Calculations on orthorhombic nickel zinc germanide Ni5Zn4Ge2 in Immm with r2SCAN yield a shear modulus G of 46 GPa and an elastic modulus of 127 GPa.
With r2SCAN, we obtain for tetragonal scandium hafnium zirconium nitride ScHfZr2N in P4/mmm a shear modulus G of 70.0 GPa, an elastic modulus of 178 GPa, a Poisson's ratio (μ) of 0.27, a theoretical density of 7.40 g cm⁻³, an inverse volume compressibility of 130 GPa and a universal anisotropy index A^U of 0.24.